{"compound": "Eu₁₁Zn₆Sb₁₂", "space_group": "C2/m", "method": "r2SCAN+rVV10", "magnetic moment per atom [μB per atom]": 2.65}
{"compound": "CuAu-I-type PtMn", "system": "+2.25% [100] uniaxial strain", "method": "HISS", "magnetic moment per atom [μB per atom]": 0.00}
{"compound": "(110)-oriented Fe₂CoAl surface", "space_group": "F-43m", "system": "slab thickness = 4.0 Å", "method": "PBEsol", "magnetic moment per atom [μB per atom]": 1.43}
{"compound": "FeTe2O5Br", "space_group": "P21/c", "method": "PBE+U", "remark": "in its own antiferromagnetic order", "magnetic moment per atom [μB per atom]": 0.00}
{"compound": "Gd(NO₃)(OH)₂", "space_group": "P2₁", "method": "rVV10", "magnetic moment per atom [μB per atom]": 0.78}
{"compound": "Mo₂P₄O₁₅", "space_group": "P2₁/c", "method": "r2SCAN+U", "magnetic moment per atom [μB per atom]": 0.00}
{"compound": "Y₂Co₆Al₃B", "space_group": "P-6m2", "system": "-1% [0001] uniaxial strain", "method": "r2SCAN", "remark": "doubtful", "magnetic moment per atom [μB per atom]": 0.31}
{"compound": "Ni5O8", "space_group": "P63mc", "method": "r2SCAN+U", "magnetic moment per atom [μB per atom]": 0.00}
{"compound": "FeCu₂Pt₂Pd₄", "space_group": "Imm2", "method": "r2SCAN", "magnetic moment per atom [μB per atom]": 0.52}
{"compound": "Ba₃Pd₂ScO₉", "space_group": "P-3m1", "method": "r2SCAN", "magnetic moment per atom [μB per atom]": 0.07}
{"compound": "WNi5Pt6", "space_group": "Immm", "method": "r2SCAN", "magnetic moment per atom [μB per atom]": 0.17}
{"compound": "Sr₂InZrO₆", "space_group": "P2₁/c", "method": "r2SCAN", "magnetic moment per atom [μB per atom]": 0.10}
{"compound": "TlCuCrS₃", "space_group": "P2₁/m", "method": "r2SCAN", "magnetic moment per atom [μB per atom]": 0.39}
{"compound": "YAm₅N₆", "space_group": "C2/m", "method": "r2SCAN", "magnetic moment per atom [μB per atom]": 2.50}
{"compound": "Tm2MgC", "space_group": "R-3m", "method": "r2SCAN", "remark": "4f moments left out; the magnetic order is undecided", "magnetic moment per atom [μB per atom]": 0.15}
{"compound": "Sc₃CoSb₂", "space_group": "Pnma", "method": "r2SCAN", "magnetic moment per atom [μB per atom]": 0.00}
{"compound": "La2CoRu3Ga4", "space_group": "P-4m2", "method": "r2SCAN", "magnetic moment per atom [μB per atom]": 0.00}
{"compound": "Na₃SrNp₂S₆", "space_group": "C2/m", "method": "r2SCAN", "magnetic moment per atom [μB per atom]": 0.58}
{"compound": "Ca₉Sn₃N₂", "space_group": "P-3m1", "method": "r2SCAN", "magnetic moment per atom [μB per atom]": 0.07}
{"compound": "CrCl6", "space_group": "P-31m", "system": "on the lattice of MoCl6", "method": "r2SCAN+SOC", "magnetic moment per atom [μB per atom]": 0.00}
{"compound": "Co₂MnGe", "space_group": "Fm-3m", "lab value": "saturation moment per atom 1.23 μB (Heusler)", "method": "vdW-DF2", "magnetic moment per atom [μB per atom]": 1.25}
{"compound": "KRu₄Ga₂As₂", "space_group": "I4/mmm", "method": "r2SCAN+rVV10", "remark": "the magnetic order is undecided", "magnetic moment per atom [μB per atom]": 0.15}
{"compound": "Ba₂NpO₅", "space_group": "C2/c", "method": "r2SCAN", "magnetic moment per atom [μB per atom]": 0.00}
{"compound": "YbCuGe", "space_group": "P6₃/mmc", "method": "r2SCAN", "magnetic moment per atom [μB per atom]": 0.00}